With DFT-r2SCAN, we obtain for MnPd2In in Fm-3m (+0.75% biaxial strain in the (001) plane) a net magnetic moment of 1.1 μB/atom.

Calculations on VWO4 in P-1 with r2SCAN+U yield a volume of 11 Å³/atom.

Calculations on the (10-11) BaIr2O6 surface in P-31m, trigonal (terminated by 2 O, with Ir beneath) with DFT-r2SCAN yield a surface energy of 0.8 J/m2.

Calculations on ordered Zr0.5Ti0.5GeO4 in I-4, tetragonal (+2.4% biaxial strain parallel to (001), zero out-of-plane strain) with DFT-PBEsol yield a calculated band gap of 2.4 eV.

Calculations on AsMgP in C222, orthorhombic (+1.5% shear deformation between [001] and [010]) with DFT-r2SCAN yield a median energy of the optical transitions of 4.381 eV, an energy relative to the unstrained cell of 0.486 meV/atom and a shear stress of 0.454 GPa.

With DFT-r2SCAN, we obtain for 119Sn Mössbauer spectroscopy of AlIr4Sn3Y2 in P-4m2, tetragonal a mean isomer shift against CaSnO3 or SnO2 of 1.41 mm/s.

With r2SCAN+rVV10, we obtain for C22H8F8 in P-1, triclinic a formation energy of -0.3 eV/atom.

Calculations on B6Ga4O15 in R3, rhombohedral (temp. 600 K) with DFT-r2SCAN yield a lattice thermal conductivity of 3.6 W/(m K), an isotopically pure lattice thermal conductivity of 3.6 W/(m K), a lattice thermal conductivity in 100 nm grains of 2.8 W/(m K), a lattice thermal diffusivity of 1.1 mm²/s, an isochoric heat capacity of 3.20 MJ/(m³ K) and a heat capacity weighted anharmonic linewidth percent of frequency of 3.0.